DFT results

| compound | space group | case | theory | remark | surface ionization energy [eV] |
|---|---|---|---|---|---|
| (100)-oriented cubic inverse perovskite Ca3SiO surface | - | top layer a half layer of Ca2O, then CaSi, from the bulk band edges | HSE06 | The ionisation energy lies outside the usual range, so it may be wrong | 1.53 |
| (110)-oriented Be2 O4 Si1 surface | I-42d | - | r2SCAN | - | 8.90 |
| (111)-oriented Al1 Nb4 Se4 Te4 surface | F-43m | top layer Nb, then 3 Se, from the bulk band edges | HSE06 | - | 4.49 |
| (100)-oriented stannite-type Cu2HgGeTe4 surface | - | 12.3 Å thin film | r2SCAN | - | 4.80 |
| (100)-oriented zinc blende CuCl surface | F-43m | top layer a half layer of Cu, then Cl, from the bulk band edges | r2SCAN | - | 4.76 |
| (010)-oriented Ag1 O5 Te1 V1 surface | P2_1/c | top layer Ag (out of AgO), then O (out of AgO), O, V, O, Te, O and O, from the bulk band edges | HSE06 | - | 7.18 |
| Ga4AlSb5 | I-4 | (100) surface, 4.8 Å film | WC | - | 4.41 |
| cubic BaZrO3 | Pm-3m | (100) surface, ending in ZrO2 over BaO, from the bulk band edges | HSE06 | - | 6.23 |